[r2SCAN] Mg₂Pd₈Sn in C2/m: interband ε2 (0.5 eV) = 74, interband ε2 (0.75 eV) = 47, interband ε2 (1 eV) = 35, interband ε2 (1.25 eV) = 26, interband ε2 (1.5 eV) = 24, interband ε2 (2 eV) = 17
[r2SCAN] Ca2LaAl6 in P6/mmm: interband ε2 (0.5 eV) = 44, interband ε2 (0.75 eV) = 23, interband ε2 (1 eV) = 20, interband ε2 (1.25 eV) = 19, interband ε2 (1.5 eV) = 19, interband ε2 (2 eV) = 24
[r2SCAN+rVV10] CaGa₂Sb₂ in P6₃/mmc: interband ε2 (3 eV) = 25, interband ε2 (5 eV) = 10
[r2SCAN] DyCdGa in P-62m: interband ε2 (0.5 eV) = 23, interband ε2 (0.75 eV) = 33, interband ε2 (1 eV) = 40, interband ε2 (1.25 eV) = 33, interband ε2 (1.5 eV) = 30, interband ε2 (2 eV) = 24
[r2SCAN] Y₂PdAl₃ in P6₃/mmc: interband ε2 (0.5 eV) = 78, interband ε2 (0.75 eV) = 51, interband ε2 (1 eV) = 25, interband ε2 (1.25 eV) = 20, interband ε2 (1.5 eV) = 17, interband ε2 (2 eV) = 18
[r2SCAN] Mg₃Au₄Ga₂ in C2/m: interband ε2 (3 eV) = 12, interband ε2 (5 eV) = 3.6
[r2SCAN] ScRuPdIn in F4̄3m: interband ε2 (0.5 eV) = 63, interband ε2 (0.75 eV) = 59, interband ε2 (1 eV) = 44, interband ε2 (1.25 eV) = 29, interband ε2 (1.5 eV) = 21, interband ε2 (2 eV) = 14
[r2SCAN] Ti₄GePN₂ in P6̄m2: interband ε2 (3 eV) = 14, interband ε2 (5 eV) = 9.2
[r2SCAN] Ti₅Si₂Bi in I4/mcm: interband ε2 (3 eV) = 12, interband ε2 (5 eV) = 9.4
[r2SCAN] Zr₃Cu₃Zn₈ in Immm: interband ε2 (0.5 eV) = 80, interband ε2 (0.75 eV) = 48, interband ε2 (1 eV) = 43, interband ε2 (1.25 eV) = 31, interband ε2 (1.5 eV) = 23, interband ε2 (2 eV) = 16
[r2SCAN] Sr₂MgIn₄Al₃ in P4̄m2: interband ε2 (0.5 eV) = 33, interband ε2 (0.75 eV) = 20, interband ε2 (1 eV) = 16, interband ε2 (1.25 eV) = 24, interband ε2 (1.5 eV) = 23, interband ε2 (2 eV) = 33
[r2SCAN] FeNi₉Ge₂ in P4/mmm: interband ε2 (3 eV) = 11, interband ε2 (5 eV) = 7.0
[r2SCAN] PtCuSi in F-43m: interband ε2 (3 eV) = 3.6, interband ε2 (5 eV) = 7.3
[r2SCAN] Laves phase Ti₂Ni₃Si: interband ε2 (0.5 eV) = 85, interband ε2 (0.75 eV) = 63, interband ε2 (1 eV) = 42, interband ε2 (1.25 eV) = 32, interband ε2 (1.5 eV) = 28, interband ε2 (2 eV) = 25
[r2SCAN] ordered Mg₀.₅Zn₀.₅Rh in P4/mmm: interband ε2 (0.5 eV) = 67, interband ε2 (0.75 eV) = 29, interband ε2 (1 eV) = 15, interband ε2 (1.25 eV) = 10, interband ε2 (1.5 eV) = 9.4, interband ε2 (2 eV) = 9.3
[r2SCAN] Hf₄Se in I4̄2d: interband ε2 (3 eV) = 16, interband ε2 (5 eV) = 8.5
[r2SCAN] SrCaMgIn in F4̄3m: interband ε2 (0.5 eV) = 63, interband ε2 (0.75 eV) = 30, interband ε2 (1 eV) = 20, interband ε2 (1.25 eV) = 14, interband ε2 (1.5 eV) = 13, interband ε2 (2 eV) = 19
[r2SCAN] Hf₃AsP₂ in P6₃/mmc: interband ε2 (3 eV) = 8.5, interband ε2 (5 eV) = 10
[r2SCAN] Y₂RuRhZn in Imm2: interband ε2 (0.5 eV) = 45, interband ε2 (0.75 eV) = 60, interband ε2 (1 eV) = 33, interband ε2 (1.25 eV) = 25, interband ε2 (1.5 eV) = 24, interband ε2 (2 eV) = 16
[r2SCAN] ZrNi₂B₂ in I4/mmm: interband ε2 (0.5 eV) = 68, interband ε2 (0.75 eV) = 62, interband ε2 (1 eV) = 46, interband ε2 (1.25 eV) = 29, interband ε2 (1.5 eV) = 21, interband ε2 (2 eV) = 16
[r2SCAN+rVV10] Y₃Te₂S in I4/mmm: interband ε2 (0.5 eV) = 33, interband ε2 (0.75 eV) = 25, interband ε2 (1 eV) = 15, interband ε2 (1.25 eV) = 15, interband ε2 (1.5 eV) = 13, interband ε2 (2 eV) = 6.1
[r2SCAN+rVV10] Sc₆GaTe₅ in C2/m: interband ε2 (3 eV) = 8.0, interband ε2 (5 eV) = 8.8
[r2SCAN] ordered Hf₀.₂₅Zr₀.₇₅Zn in P4/mmm: interband ε2 (0.5 eV) = 52, interband ε2 (0.75 eV) = 40, interband ε2 (1 eV) = 30, interband ε2 (1.25 eV) = 24, interband ε2 (1.5 eV) = 24, interband ε2 (2 eV) = 28
[r2SCAN] Ba₄PtSi₃ in Pmm2: interband ε2 (0.5 eV) = 24, interband ε2 (0.75 eV) = 22, interband ε2 (1 eV) = 21, interband ε2 (1.25 eV) = 13, interband ε2 (1.5 eV) = 11, interband ε2 (2 eV) = 11
[r2SCAN+rVV10] NbTeSe in P3m1: interband ε2 (3 eV) = 7.6, interband ε2 (5 eV) = 10
[r2SCAN] Ba₃Zn₂Al₄ in C2/m: interband ε2 (0.5 eV) = 44, interband ε2 (0.75 eV) = 39, interband ε2 (1 eV) = 28, interband ε2 (1.25 eV) = 19, interband ε2 (1.5 eV) = 17, interband ε2 (2 eV) = 16
[r2SCAN] HfTa₂Si₂ in P4/mbm: interband ε2 (3 eV) = 15, interband ε2 (5 eV) = 12
[r2SCAN] Ca₃PtAu₂ in Cmmm: interband ε2 (3 eV) = 5.6, interband ε2 (5 eV) = 4.7
[r2SCAN] ScCuAu₄ in P4/mmm: interband ε2 (0.5 eV) = 31, interband ε2 (0.75 eV) = 33, interband ε2 (1 eV) = 28, interband ε2 (1.25 eV) = 21, interband ε2 (1.5 eV) = 22, interband ε2 (2 eV) = 10
[r2SCAN+rVV10] PtBi₂Se in R3̄m: interband ε2 (0.5 eV) = 114, interband ε2 (0.75 eV) = 52, interband ε2 (1 eV) = 23, interband ε2 (1.25 eV) = 17, interband ε2 (1.5 eV) = 21, interband ε2 (2 eV) = 33
[r2SCAN] BaMg7Ag5 in Imm2: interband ε2 (0.5 eV) = 173, interband ε2 (0.75 eV) = 74, interband ε2 (1 eV) = 34, interband ε2 (1.25 eV) = 19, interband ε2 (1.5 eV) = 13, interband ε2 (2 eV) = 6.9
[r2SCAN+rVV10] strontium subnitride (Sr₂N) in R3̄m: interband ε2 (3 eV) = 5.9, interband ε2 (5 eV) = 2.5